Calculated properties

monoclinic LiAgRuF6 (space group C2/c, monoclinic)
functional: r2SCAN
cell volume V (36 atoms): 484.2 Å³

monoclinic CaYLiS3 (space group C2/m, monoclinic)
functional: r2SCAN+rVV10
unit cell volume: 503.3 Å³
number of formula units Z: 4

cubic Cs2KMoBr6 (space group Fm-3m, cubic)
functional: r2SCAN+U+rVV10
cell volume V: 1446 Å³
number of atoms in the cell: 40
volume per atom: 36.16 Å³

cubic magnesium polonide (space group F-43m, cubic)
functional: HSE06
cell volume V: 293.4 Å³
number of formula units Z: 4

RbAgGaF6 (space group C2)
functional: r2SCAN
unit cell volume (Z = 2): 318.5 Å³
volume per atom: 17.70 Å³

Hf2ZrNbN4 (space group R-3m)
functional: PET-OMat-S (machine-learned potential)
cell volume V (hexagonal axes, Z = 3): 279.0 Å³
volume per atom: 11.63 Å³

orthorhombic LiScTe2 (space group Pnnm, orthorhombic)
functional: PBEsol
unit cell volume (Z = 2): 196.5 Å³
volume per atom: 24.57 Å³

orthorhombic Li4MnZr2Br12 (space group Cmmm, orthorhombic)
functional: r2SCAN+rVV10
conventional cell volume: 960.3 Å³
number of formula units Z: 2